Simulation summary

According to r²SCAN shifted to the HSE06 gap, trigonal Ac2PH2Br (P-3m1, #164) has a n∞ of 2.56, an ε∞ of 6.54, a real refractive index (589 nm) of 2.81, a long-wavelength birefringence of 0.068, a birefringence value (Δn) at λ = 589 nm of 0.087 and an optical absorption edge at 1 μm⁻¹ (direct transitions only) of 2.68 eV.